DFT results

InAl4Sb5 [Imm2], +3% biaxial strain in the (001) plane, other dimensions held; DFT (r2SCAN); lowest q = 0 optical phonon frequency ν_opt (minus sign if imaginary) 48.34 cm⁻¹
monoclinic HfSn2ZrS8 [C2/m, No. 12]; PET-OMAD-S (machine-learned potential); E_form -1.0 eV per atom
monoclinic Ca2FeSn2 [C2/m, No. 12]; DFT (r2SCAN); bulk elastic modulus 50 GPa
rhombohedral ordered In1.5Al0.5S3 [R3, No. 146]; an optimally tuned hybrid (PBE-based, with a spin-orbit correction); theoretical difference between the minimum direct gap and the fundamental gap with the optimally tuned hybrid functional 0.18 eV
trigonal W3RuN4 [P3m1, No. 156]; PET-OMat-S (machine-learned potential); second-order elastic constant C44 46.45 GPa; VRH Poisson's ratio 0.380; longitudinal acoustic velocity (polycrystalline average) 5.337 km/s; transverse acoustic velocity vT in polycrystalline form 2.345 km/s; Debye temperature from elastic wave velocities 346.5 K
In5P4Sb [I-4], on the lattice of In5As4Sb; DFT (PBEsol); lowest q = 0 optical phonon frequency ν_opt (minus sign if imaginary) 62.02 cm⁻¹
orthorhombic Hf2Zr2Al3 [Cmmm, No. 65], V_Zr⁰ center, pure-element reservoirs, 28-atom supercell; N12 (remark: doubtful: it includes the strain energy of another functional's geometry); formation energy 4.4 eV
monoclinic strontium metatantalate (SrTa2O6) [C2/m, No. 12], negative charge carriers (e⁻); HSE06 + spin-orbit coupling; thermoelectric power (TEP) at 900 K with doping of 1e+18 per cubic centimetre -746 uV/K; thermoelectric power (TEP) at 900 K with doping of 1e+19 per cubic centimetre -548 uV/K; thermoelectric power (TEP) at 900 K with doping of 1e+20 per cubic centimetre -352 uV/K; thermoelectric power (TEP) at 900 K with doping of 1e+21 per cubic centimetre -172 uV/K
Be(10-10) contact to BiInO3(100), coincidence cell 4; r2SCAN+rVV10 with HSE06 band edges (remark: this method failed a lab check: a barrier's change between two metals on one substrate); barrier height ΦBn 0.844 eV; barrier height ΦBp 2.99 eV
monoclinic V4W5(001) surface [C2/m, No. 12], slab thickness = 6.5 Å; DFT (PBEsol); N(E) within ~0.2 eV of EF 1.319 states/eV per atom
monoclinic Sm2Mn3Sb4S12 [C2/m, No. 12]; r2SCAN+D4 (remark: 4f levels left out); theoretical electronic band gap 1.1 eV; vs experiment: optical gap 1.5 eV
trigonal Sr3TeS2 [P-3m1, No. 164], negative charge carriers (e⁻); HSE06 + spin-orbit coupling; thermoelectric power (TEP) at 600 K with doping of 1e+18 per cubic centimetre -580 uV/K; thermoelectric power (TEP) at 600 K with doping of 1e+19 per cubic centimetre -382 uV/K; thermoelectric power (TEP) at 600 K with doping of 1e+20 per cubic centimetre -194 uV/K; thermoelectric power (TEP) at 600 K with doping of 1e+21 per cubic centimetre -58 uV/K
Ni3Pt [I4/mmm]; DFT (r2SCAN); imaginary dielectric function ε2 (interband only) at 0.5 eV 84; imaginary dielectric function ε2 (interband only) at 0.75 eV 38; imaginary dielectric function ε2 (interband only) at 1 eV 35; imaginary dielectric function ε2 (interband only) at 1.25 eV 37; imaginary dielectric function ε2 (interband only) at 1.5 eV 34; imaginary dielectric function ε2 (interband only) at 2 eV 24
Ta dissolved in Cu at 550 K; DFT (r2SCAN); GB segregation free energy -0.596 eV; grain boundary segregation energy for the lowest-energy site -0.716 eV; volume change per solute atom 7.86 Å^3
Ta(110) on In2O3(01−12) (corundum type); r2SCAN+rVV10 (remark: the interface didn't stay intact); interface distance d_int 1.14 angstrom
an amorphous solid of 33.9% Na2O, 66.1% SiO2 by moles; r2SCAN+rVV10 (remark: a learned potential made the glass); density ρ 2.41 g/cc
tetragonal BaHgAsH [P4/nmm, No. 129]; PBEsol+D3(BJ); N(E) within ~0.2 eV of EF 0.125 states/eV per atom
MgInGaO4 [R3m]; DFT (r2SCAN); shear modulus G 66.9 GPa; Young's modulus of elasticity 177 GPa; transverse contraction ratio 0.32; density ρ 5.58 g/cc; bulk modulus of elasticity 169 GPa; universal elastic anisotropy index 0.18
tetragonal Sr2Ag3Zn4Ga [P-4m2, No. 115]; DFT (r2SCAN); 4d-projected electron count per Ag site in the occupied bands 9.9; Ag 4d-band center vs. EF (occupied states) -5.22 eV; 3d-projected electron count per Zn site in the occupied bands 10; Zn 3d-band center vs. EF (occupied states) -7.50 eV; 4s-projected electron count per Ga site in the occupied bands 1.7; Ga 4s-band center vs. EF (occupied states) -6.05 eV
CuSnSeF [P4/nmm]; r2SCAN shifted to the HSE06 gap; theoretical onset energy in excess of the band gap Eg 0.79 eV; energy at which direct absorption first reaches 10 per micrometre 2.17 eV; α_direct at λ = 589 nm 2.5 per μm; η_max of an ideal 0.5 μm thick solar cell (direct transitions only) 11.8 %
LiTlCuBr4 [P-1]; r2SCAN+U+rVV10; EFG Vzz (Cu) -10.5 ×10²¹ V/m²; Cu-site field-gradient asymmetry parameter 0.36; Cu quadrupolar coupling constant CQ (absolute value) 55.7 MHz; highest Cu NQR frequency 28.4 MHz
LaPt2Al3 [P6/mmm]; DFT (r2SCAN); E_form -1.0 eV per atom
rhombohedral Lu3AlO6 [R-3, No. 148], temp. 600 K; DFT (r2SCAN); 100 × F_cubic/F_harmonic at classical thermal displacements 19; 100 × τ_4ph⁻¹/τ_total⁻¹ for heat-carrying modes 4; tunnelling contribution as a percentage of thermal conductivity 12
monoclinic CsRbThSnS4 [P2/m, No. 10]; DFT (r2SCAN); electron effective mass 0.74 m_0